formula, space group, method, result
Hf2S, P63/mmc, PBEsol + spin-orbit coupling, high-energy cut-off of the phonon spectrum 41 meV
orthorhombic zirconium(IV) nitride, -, "AMSET without the carriers' screening of phonons (r²SCAN's bands fitted to HSE06's, with spin-orbit coupling)", AMSET hole drift mobility at T = 600 K 12 cm²/(V s); maximum p-type power factor at 600 K from AMSET 3.5 μW/(cm K²); AMSET thermopower at 600 K for 10¹⁹ cm⁻³ hole doping 324 uV/K; maximum p-type thermoelectric figure of merit at 600 K (assumed κ_L) 0.17; AMSET hole mobility along the second-best axis at 600 K 13 cm²/(V s); Fröhlich scattering rate for holes in the pristine material at 600 K 152.2 per ps